Computed values

With r²SCAN with HSE06 band edges, we obtain for a K dopant on a Ba site (KBa) in BaY$_{4}$Si$_{5}$O$_{17}$ (P2$_{1}$/m, No. 11) (remark: further charges may be stable) a photoluminescence linewidth at 300 K for recombination of a conduction-band electron with the defect in charge state 0 of 0.80 eV.